DFT results

Crystal & Space group & Method & Result \\
\hline
tetragonal HgZr$_{5}$ & P4/mmm & MACE-MPA-0 (machine-learned potential) & cell volume 136.7 Å³; number of formula units Z 1; volume per atom 22.79 Å³ \\
HfMo2N3 & P-3m1 & DFT (PBE) & cell volume 64.31 Å³; number of formula units Z 1; volume per atom 10.72 Å³ \\
Sc2InGaS6 & P-6m2 & MACE-MPA-0 (machine-learned potential) & unit cell volume (10 atoms) 222.7 Å³ \\
trigonal W$_{3}$SiN$_{5}$ & P$\bar{3}$ & r2SCAN+rVV10 & volume of the unit cell (54 atoms) 558.9 Å³ \\
NaTiO(BO3) & P-6c2 & r2SCAN meta-GGA & volume of the unit cell 160.3 Å³; number of atoms in the cell 14 \\
hexagonal SnCuRh & P6$_{3}$/mmc & r2SCAN meta-GGA & unit cell volume (Z = 2) 90.90 Å³; volume per atom 15.15 Å³ \\
PtSe & P42/mmc & HSE06 hybrid DFT & cell volume V (4 atoms) 86.44 Å³ \\
trigonal Al$_{2}$Ti$_{6}$N & P$\bar{3}$m1 & r2SCAN meta-GGA & unit cell volume 136.2 Å³; number of atoms in the cell 9 \\
trigonal Hg$_{3}$Cd$_{3}$Se$_{5}$Te & P3m1 & DFT (PBEsol) & volume of the conventional unit cell (Z = 1) 352.9 Å³; volume per atom 29.40 Å³ \\
fcc Hf & - & r2SCAN meta-GGA & unit-cell volume 89.62 Å³; number of atoms in the cell 4 \\
monoclinic CsHSe & P2$_{1}$/m & r2SCAN meta-GGA & cell volume V (Z = 2) 205.9 Å³ \\
hexagonal CoMn & P$\bar{6}$m2 & DFT (PBEsol) & conventional cell volume 20.05 Å³; number of formula units Z 1 \\